Computed values

[r²SCAN] Bi₁₅RuSc₃₂Sb₁₆ (1 0 0) surface (space group Pm-3m) (remark: on the Sc8RuBi6Sb side of (100), next to Ru and Sc): barrier to splitting adsorbed N2 in r2SCAN = 0.80 eV, energy of N2's fragments side by side in r2SCAN = -3.18 eV